Compound & Symmetry & Method & Branch-point energy relative to the valence band maximum [eV] \\
\hline
Tl2Ge2O7 & Fd-3m, cubic & an estimate of the branch point (r²SCAN) & 2.40 \\